Q: What does r2SCAN+rVV10 give for MnZrSe3 [P21/m, No. 11] (calculated at 600 K)?
A: The cutoff frequency for 50% of the phonon heat transport in 100 nm grains is 47 cm⁻¹ and the cutoff frequency for 90% of the phonon heat transport in 100 nm grains is 143 cm⁻¹.

Q: What does r²SCAN give for Li2O [Fm-3m] (at 300 K)?
A: The cutoff frequency for 50% of the phonon heat transport in 100 nm grains is 265 cm⁻¹ and the cutoff frequency for 90% of the phonon heat transport in 100 nm grains is 452 cm⁻¹.

Task: estimate the r2SCAN+U result for FeSbO2F2 [C2/c, No. 15] (calculated at 600 K).
Answer: cutoff frequency for 50% of the phonon heat transport in 100 nm grains 76 cm⁻¹ and cutoff frequency for 90% of the phonon heat transport in 100 nm grains 320 cm⁻¹

Task: estimate the r²SCAN result for BaSrHfZrO6 [P21] (at 300 K).
Answer: cutoff frequency for 50% of the phonon heat transport in 100 nm grains 129 cm⁻¹ and cutoff frequency for 90% of the phonon heat transport in 100 nm grains 352 cm⁻¹

Q: What does r²SCAN give for TiMnRhSi [F-43m, No. 216] (calculated at 600 K)?
A: The cutoff frequency for 50% of the phonon heat transport in 100 nm grains is 150 cm⁻¹ and the cutoff frequency for 90% of the phonon heat transport in 100 nm grains is 286 cm⁻¹.

Q: What does r²SCAN give for La3ZnAlS7 [P63, No. 173] (calculated at 300 K)?
A: The cutoff frequency for 50% of the phonon heat transport in 100 nm grains is 45 cm⁻¹ and the cutoff frequency for 90% of the phonon heat transport in 100 nm grains is 119 cm⁻¹.

Q: What does r²SCAN give for cubic perovskite caesium magnesium fluoride (calculated at 300 K)?
A: The cutoff frequency for 50% of the phonon heat transport in 100 nm grains is 79 cm⁻¹ and the cutoff frequency for 90% of the phonon heat transport in 100 nm grains is 284 cm⁻¹.

Task: estimate the r²SCAN result for molybdenum digermanide (MoGe2) [Pnma, No. 62] (calculated at 600 K).
Answer: cutoff frequency for 50% of the phonon heat transport in 100 nm grains 120 cm⁻¹ and cutoff frequency for 90% of the phonon heat transport in 100 nm grains 211 cm⁻¹

Task: estimate the r2SCAN+U result for MnAuO3 [P21/m, No. 11] (calculated at 600 K).
Answer: cutoff frequency for 50% of the phonon heat transport in 100 nm grains 83 cm⁻¹ and cutoff frequency for 90% of the phonon heat transport in 100 nm grains 283 cm⁻¹

Task: estimate the r²SCAN result for potassium sodalite (K4Al3Si3O12Cl) (calculated at 600 K).
Answer: cutoff frequency for 50% of the phonon heat transport in 100 nm grains 69 cm⁻¹ and cutoff frequency for 90% of the phonon heat transport in 100 nm grains 484 cm⁻¹

Task: estimate the r²SCAN result for RbZnBP2O8 [P-1] (at 600 K).
Answer: cutoff frequency for 50% of the phonon heat transport in 100 nm grains 57 cm⁻¹ and cutoff frequency for 90% of the phonon heat transport in 100 nm grains 869 cm⁻¹

Q: What does r2SCAN+rVV10 give for pyrite-type MgTe2 [Pa-3] (at 300 K)?
A: The cutoff frequency for 50% of the phonon heat transport in 100 nm grains is 59 cm⁻¹ and the cutoff frequency for 90% of the phonon heat transport in 100 nm grains is 87 cm⁻¹.

Task: estimate the r2SCAN+rVV10 result for CsLuS2 [P63/mmc] (at 300 K).
Answer: cutoff frequency for 50% of the phonon heat transport in 100 nm grains 63 cm⁻¹ and cutoff frequency for 90% of the phonon heat transport in 100 nm grains 114 cm⁻¹

Q: What does r2SCAN+U give for MgMnTeO6 [P312, No. 149] (calculated at 300 K)?
A: The cutoff frequency for 50% of the phonon heat transport in 100 nm grains is 115 cm⁻¹ and the cutoff frequency for 90% of the phonon heat transport in 100 nm grains is 271 cm⁻¹.

Q: What does r²SCAN give for Ce3CdAlS7 [P63, No. 173] (calculated at 600 K)?
A: The cutoff frequency for 50% of the phonon heat transport in 100 nm grains is 34 cm⁻¹ and the cutoff frequency for 90% of the phonon heat transport in 100 nm grains is 99 cm⁻¹.

Task: estimate the r²SCAN result for Ca2GaSbO6 [P21/c] (at 300 K).
Answer: cutoff frequency for 50% of the phonon heat transport in 100 nm grains 102 cm⁻¹ and cutoff frequency for 90% of the phonon heat transport in 100 nm grains 300 cm⁻¹

Task: estimate the r²SCAN result for Bi3O4Cl [C2/c, No. 15] (calculated at 300 K).
Answer: cutoff frequency for 50% of the phonon heat transport in 100 nm grains 43 cm⁻¹ and cutoff frequency for 90% of the phonon heat transport in 100 nm grains 310 cm⁻¹

Q: What does r2SCAN+U give for Hg2Mn3O8 [C2/m, No. 12] (calculated at 300 K)?
A: The cutoff frequency for 50% of the phonon heat transport in 100 nm grains is 89 cm⁻¹ and the cutoff frequency for 90% of the phonon heat transport in 100 nm grains is 355 cm⁻¹.

Task: estimate the r²SCAN result for zinc monoxide (ZnO) [P3m1, No. 156] (calculated at 300 K).
Answer: cutoff frequency for 50% of the phonon heat transport in 100 nm grains 104 cm⁻¹ and cutoff frequency for 90% of the phonon heat transport in 100 nm grains 204 cm⁻¹

Q: What does r²SCAN give for strontium mononitride (SrN) [C2/m, No. 12] (calculated at 300 K)?
A: The cutoff frequency for 50% of the phonon heat transport in 100 nm grains is 68 cm⁻¹ and the cutoff frequency for 90% of the phonon heat transport in 100 nm grains is 144 cm⁻¹.

Q: What does r²SCAN give for Zn2SnSiAs4 [I-42m, No. 121] (calculated at 300 K)?
A: The cutoff frequency for 50% of the phonon heat transport in 100 nm grains is 65 cm⁻¹ and the cutoff frequency for 90% of the phonon heat transport in 100 nm grains is 157 cm⁻¹.

Task: estimate the r²SCAN result for Ba3Sr9Al4O16F4 [P422] (at 300 K).
Answer: cutoff frequency for 50% of the phonon heat transport in 100 nm grains 80 cm⁻¹ and cutoff frequency for 90% of the phonon heat transport in 100 nm grains 379 cm⁻¹

Task: estimate the r²SCAN result for copper diphosphide (CuP2) [P21/c, No. 14] (calculated at 600 K).
Answer: cutoff frequency for 50% of the phonon heat transport in 100 nm grains 53 cm⁻¹ and cutoff frequency for 90% of the phonon heat transport in 100 nm grains 175 cm⁻¹

Q: What does r²SCAN give for double perovskite NaLa2IrO6 (calculated at 600 K)?
A: The cutoff frequency for 50% of the phonon heat transport in 100 nm grains is 55 cm⁻¹ and the cutoff frequency for 90% of the phonon heat transport in 100 nm grains is 180 cm⁻¹.